| Formula | Symmetry | Method | Extinction coefficient κ of the film at a wavelength of 193 nm | Thin-film refractive index (n) at λ = 193 nm |
|---|---|---|---|---|
| Fe3O2(O2)3 | R-3m | r²SCAN, with independent particles | 0.80 | 1.38 |
| SnIn₂AuBa | #107 | r²SCAN+rVV10, with independent particles | 1.71 | 0.78 |
| monoclinic magnesium wolframate | - | r²SCAN+U with the gap of HSE06, with independent particles | 1.35 | 2.47 |
| pyrochlore gadolinium stannate | - | r²SCAN with the gap of HSE06, with independent particles | 0.41 | 2.56 |